Calculated properties

* Sc4ZnAl3 [R-3m]: r2SCAN (remark: metallic, and in good metals electrons carry most of the heat) electronic thermal conductivity from the Wiedemann–Franz law at 300 K 40 W/mK, K/G 1.71, longitudinal wave speed c_L 6.42 km/s, transverse speed of sound 3.68 km/s, average acoustic velocity 4.09 km/s, Debye characteristic temperature 456 K, κ_min 1.1 W/mK
* cubic Laves phase YIr2: r2SCAN (remark: metallic, and in good metals electrons carry most of the heat) electronic thermal conductivity from the Wiedemann–Franz law at 300 K 10 W/mK, K/G 2.33, longitudinal wave speed c_L 4.78 km/s, transverse speed of sound 2.50 km/s, average acoustic velocity 2.80 km/s, Debye characteristic temperature 319 K, κ_min 0.80 W/mK
* Rh2Zn4GeSi [P-6m2]: r2SCAN (remark: metallic, and in good metals electrons carry most of the heat) PBEsol Wiedemann-Franz electronic thermal conductivity κ_el at 300 K 39 W/mK, K/G 2.38, longitudinal wave speed c_L 5.32 km/s, transverse speed of sound 2.76 km/s, average acoustic velocity 3.09 km/s, Debye characteristic temperature 375 K, κ_min 1.0 W/mK
* Zr4C2SbS [P-6m2]: r2SCAN (remark: metallic, and in good metals electrons carry most of the heat) electronic thermal conductivity from the Wiedemann–Franz law at 300 K 22 W/mK, K/G 1.95, longitudinal wave speed c_L 6.25 km/s, transverse speed of sound 3.45 km/s, average acoustic velocity 3.84 km/s, Debye characteristic temperature 447 K, κ_min 1.1 W/mK
* Dy4Ir7Ge6 [Im-3m]: r2SCAN (remark: metallic, and in good metals electrons carry most of the heat) electronic thermal conductivity from the Wiedemann–Franz law at 300 K 17 W/mK, K/G 1.65, longitudinal wave speed c_L 4.77 km/s, transverse speed of sound 2.76 km/s, average acoustic velocity 3.07 km/s, Debye characteristic temperature 354 K, κ_min 0.86 W/mK
* Pt3Ag5 [R-3m]: r2SCAN (remark: metallic, and in good metals electrons carry most of the heat) electronic thermal conductivity from the Wiedemann–Franz law at 300 K 130 W/mK, K/G 3.39, longitudinal wave speed c_L 3.94 km/s, transverse speed of sound 1.81 km/s, average acoustic velocity 2.04 km/s, Debye characteristic temperature 240 K, κ_min 0.65 W/mK
* WMo2Al [P42/mmc]: r2SCAN (remark: metallic, and in good metals electrons carry most of the heat) PBEsol Wiedemann-Franz electronic thermal conductivity κ_el at 300 K 37 W/mK, K/G 1.79, longitudinal wave speed c_L 6.25 km/s, transverse speed of sound 3.54 km/s, average acoustic velocity 3.93 km/s, Debye characteristic temperature 473 K, κ_min 1.2 W/mK
* LaRu2Al2B [P4/mmm]: r2SCAN (remark: metallic, and in good metals electrons carry most of the heat) electronic thermal conductivity from the Wiedemann–Franz law at 300 K 26 W/mK, K/G 1.40, longitudinal wave speed c_L 6.36 km/s, transverse speed of sound 3.85 km/s, average acoustic velocity 4.25 km/s, Debye characteristic temperature 494 K, κ_min 1.2 W/mK
* ScAu2 [I4/mmm]: r2SCAN (remark: metallic, and in good metals electrons carry most of the heat) electronic thermal conductivity from the Wiedemann–Franz law at 300 K 73 W/mK, K/G 2.56, longitudinal wave speed c_L 3.90 km/s, transverse speed of sound 1.98 km/s, average acoustic velocity 2.21 km/s, Debye characteristic temperature 250 K, κ_min 0.63 W/mK
* HfZr2B6 [P6/mmm]: r2SCAN (remark: metallic, and in good metals electrons carry most of the heat) electronic thermal conductivity from the Wiedemann–Franz law at 300 K 140 W/mK, K/G 1.02, longitudinal wave speed c_L 8.59 km/s, transverse speed of sound 5.60 km/s, average acoustic velocity 6.14 km/s, Debye characteristic temperature 844 K, κ_min 2.3 W/mK
* Mg3ZrIr4 [P4/mmm]: r2SCAN (remark: metallic, and in good metals electrons carry most of the heat) electronic thermal conductivity from the Wiedemann–Franz law at 300 K 160 W/mK, K/G 1.98, longitudinal wave speed c_L 4.81 km/s, transverse speed of sound 2.64 km/s, average acoustic velocity 2.95 km/s, Debye characteristic temperature 352 K, κ_min 0.91 W/mK
* VPd2 [Immm]: r2SCAN (remark: metallic, and in good metals electrons carry most of the heat) electronic thermal conductivity from the Wiedemann–Franz law at 300 K 45 W/mK, K/G 2.30, longitudinal wave speed c_L 5.28 km/s, transverse speed of sound 2.77 km/s, average acoustic velocity 3.10 km/s, Debye characteristic temperature 379 K, κ_min 1.0 W/mK